Calculated properties

r2SCAN meta-GGA run on BaPd3Pb2 [P6/mmm] finished: unit cell volume (Z = 1) = 144.3 Å³
DFT (PBE) run on Fe3Co4H [I4/mmm] finished: unit cell volume (Z = 2) = 164.2 Å³
optB88-vdW run on K3NbO4 [I4/mmm] finished: unit cell volume (Z = 2) = 259.0 Å³
AM05 run on L12 VRh3 finished: unit cell volume = 53.06 Å³, number of atoms in the cell = 4
r2SCAN meta-GGA run on Sr2Na2AsPO8 [Amm2] finished: unit cell volume (28 atoms) = 407.9 Å³
r2SCAN0 run on Ag4TiGeS6 [P1] finished: unit cell volume = 269.8 Å³, number of atoms in the cell = 12
DFT (PBEsol) run on Fe5B2Si [I4/mcm] finished: unit cell volume = 299.7 Å³, number of formula units Z = 4, volume per atom = 9.364 Å³
r2SCAN+U run on MnFeCr2O8 [Pmma] finished: unit cell volume (Z = 2) = 299.5 Å³